Simulation summary

formula & symmetry & theory & remark & bulk-to-shear modulus ratio & speed of sound (longitudinal) [km s⁻¹] & shear-wave speed c$_{s}$ [km s⁻¹] & mean sound speed [km s⁻¹] & Debye temperature (Θ$_{D}$) [K] & κ$_{L}$,min [W/(m·K)] \\
\hline
In$_{3}$Ir$_{2}$Mg$_{3}$Pd & P-62m & DFT-r2SCAN & metallic, and in good metals electrons carry most of the heat & 2.55 & 4.23 & 2.15 & 2.41 & 273 & 0.69 \\
bowieite (rhodium sesquisulfide) & - & DFT-r2SCAN & - & 1.84 & 6.60 & 3.70 & 4.12 & 489 & 1.2 \\